Simulation summary

formula & symmetry & method & result \\
\hline
MoO$_2$Br$_2$ (molybdenum dibromide dioxide) & Cc & derived from perturbation theory for the dielectric response (r2SCAN) & maximum principal refractive index n$_{max}$ 2.44; largest principal Born effective charge of Mo 6.99 e \\
Ba$_2$HfSe$_4$ & I4/mmm & derived from perturbation theory for the dielectric response (r2SCAN) & maximum principal refractive index n$_{max}$ 2.74; largest principal Born effective charge of Hf 7.97 e \\
HfSe$_2$Cl$_2$ & C2/m & derived from perturbation theory for the dielectric response (r2SCAN) & maximum principal refractive index n$_{max}$ 2.59; largest principal Born effective charge of Hf 5.10 e \\
Ba$_2$ZrSe$_4$ & I4/mmm & derived from perturbation theory for the dielectric response (r2SCAN) & maximum principal refractive index n$_{max}$ 2.84; largest principal Born effective charge of Zr 8.52 e \\
β-V2O5 & P21/m & derived from perturbation theory for the dielectric response (r2SCAN) & maximum principal refractive index n$_{max}$ 2.72; largest principal Born effective charge of V 7.29 e \\
3R-molybdenum disulfide & R3m & derived from perturbation theory for the dielectric response (r2SCAN) & maximum principal refractive index n$_{max}$ 3.85; average Born effective charge of Mo -0.74 e \\
Cs$_2$Pd$_3$S$_4$ & Fmmm & derived from perturbation theory for the dielectric response (r2SCAN) & maximum principal refractive index n$_{max}$ 2.63; average Born effective charge of Pd 0.51 e \\
monoclinic ZrO2 & P21/c & derived from perturbation theory for the dielectric response (r2SCAN) & maximum principal refractive index n$_{max}$ 2.24; largest principal Born effective charge of Zr 5.79 e \\